Simulation summary

According to LDA, InAuNiSn in #156 has a volume of the unit cell (Z = 1) of 74.40 Å³. At the r²SCAN+rVV10 level, ordered Mg$_{0.5}$Cd$_{0.5}$In in #139 shows a unit cell volume (8 atoms) of 182.3 Å³ and a volume per atom of 22.79 Å³. At the r2SCAN level, Ti$_2$MoFe in #225 shows a unit cell volume of 234.1 Å³, a number of atoms in the cell of 16 and a volume per atom of 14.63 Å³. According to HSE06, KLiWO4 in I-4 has a volume of the conventional unit cell (Z = 2) of 272.4 Å³. According to r²SCAN+D3(BJ), C10H8BrAs3O2 in P21/m has a unit-cell volume (48 atoms) of 621.3 Å³. According to PBEsol, HgP$_2$ in #96 has a unit cell volume (24 atoms) of 540.8 Å³. At the PBEsol level, BaThZr$_5$Pb in #63 shows a unit cell volume of 875.8 Å³, a number of atoms in the cell of 32 and a volume per atom of 27.37 Å³. At the r2SCAN level, LuRe2OsSi2 in Amm2 shows a unit cell volume of 388.6 Å³ and a number of formula units Z of 4. According to r2SCAN, ZnBiP in #24 has a unit cell volume (12 atoms) of 285.4 Å³. According to PBE, CsFeO$_2$ in #64 has a unit cell volume (32 atoms) of 647.0 Å³ and a volume per atom of 20.22 Å³. According to SevenNet-0 (machine-learned potential), Cu2PdH2 in I4/mmm has a unit cell volume of 92.82 Å³, a number of atoms in the cell of 10 and a volume per atom of 9.282 Å³. At the r²SCAN+rVV10 level, AgPbOBr in P4/nmm shows a volume of the conventional unit cell (8 atoms) of 177.0 Å³ and a volume per atom of 22.12 Å³. According to r2SCAN, barium carbonate in #186 has a volume of the unit cell of 151.4 Å³, a number of formula units Z of 2 and a volume per atom of 15.14 Å³. At the r2SCAN level, YPt$_4$Al$_4$ in #129 shows a unit cell volume (Z = 2) of 298.6 Å³. At the HSEsol level, WBr2Cl4 in No. 2 shows a unit cell volume (Z = 1) of 205.0 Å³ and a volume per atom of 29.28 Å³. According to GFN1-xTB (tight binding), NbTiS$_4$ in #187 (remark: doubtful: it relaxed to a cell whose proportions differ from the given one's by over 8%) has a unit cell volume of 98.53 Å³, a number of formula units Z of 1 and a volume per atom of 16.42 Å³.